DFT results

trigonal LiYSTe [#156]; rSCAN; unit cell volume (Z = 1): 106.6 Å³; volume per atom: 26.64 Å³
rhombohedral PtPbF₆ [#148]; DFT-r2SCAN (remark: doubtful: two programs disagree under PBEsol); unit cell volume (hexagonal axes): 377.9 Å³; number of formula units Z: 3; volume per atom: 15.75 Å³
monoclinic La₂Ga₂Te₂SeS [#6]; DFT-r2SCAN; unit cell volume (8 atoms): 215.3 Å³
TaNbO5 [Cm]; DFT-PBE; unit cell volume: 199.1 Å³; number of formula units Z: 2
orthorhombic In₂SiSe₅ [#36]; r2SCAN+rVV10; unit cell volume: 883.8 Å³; number of atoms in the cell: 32
monoclinic Nb₄Pd₃PtGe₄ [#6]; DFT-PBEsol; unit cell volume (Z = 1): 187.1 Å³; volume per atom: 15.59 Å³
hexagonal Zr₆RhBi₂ [#189]; DFT-r2SCAN; unit cell volume: 203.1 Å³; number of atoms in the cell: 9
tetragonal stannous fluoride [#76]; HSE06+D3; unit cell volume (12 atoms): 259.0 Å³